Q: What does r²SCAN give for S$_{2}$Ta$_{3}$ (space group Aem2) (calculated at 600 K) (remark: metallic, and in good metals electrons carry most of the heat; the lattice part leaves out scattering by electrons, so may be too high)?
A: The lattice thermal conductivity (a) is 6.0 W/(m K), the lattice thermal conductivity (b) is 3.6 W/(m K) and the lattice thermal conductivity (c) is 9.1 W/(m K).

Task: estimate the r²SCAN result for the (100) surface of RbAgHgTe2 (space group C2/m) (6.9 Å film).
Answer: theoretical band gap 1.0 eV

Q: What does r²SCAN give for Na$_{4}$NpO$_{4}$(OH)$_{3}$·2H$_{2}$O (space group P$\bar{1}$)?
A: The mean longitudinal polar phonon is 57 meV.

Q: What does r2SCAN+U give for NiO$_{7}$P$_{2}$Zn (space group P2$_{1}$/c)?
A: The elastic constant (C46) is -17.3 GPa.

Q: What does r²SCAN give for As$_{3}$GaO$_{9}$ (space group Cc)?
A: The powder d is 1.42 pm/V, the largest d with pump and harmonic polarised alike is 2.04 pm/V and the Miller ratio is 0.147 pm/V.

Q: What does r2SCAN with HSE06 band edges give for the point defect V$_\text{Ge}$ in Al$_{2}$GeSe (space group I$\bar{4}$2d) (remark: further charges may be stable)?
A: The zero phonon line (hole capture at charge -2) is 1.07 eV, the relaxation energy (hole capture at charge -2) is 0.15 eV, the mean phonon energy (hole capture at charge -2) is 42 meV, the classical barrier to nonradiative capture (hole capture at charge -2) is 1.45 eV, the emission peak if radiative (hole capture at charge -2) is 0.93 eV and the emission width at 300 K (hole capture at charge -2) is 0.23 eV.

Task: estimate the G0W0 from r2SCAN, plus r2SCAN's shift by spin-orbit coupling result for pyrochlore O$_{7}$Sn$_{2}$Ta$_{2}$ (using the r²SCAN-relaxed structure).
Answer: theoretical least direct gap 2.61 eV

Q: What does r²SCAN give for InMg$_{15}$ (space group P$\bar{6}$m2)?
A: The mean Bader basin volume (Mg) is 16.0 Å³ and the mean Bader basin volume (In) is 52.6 Å³.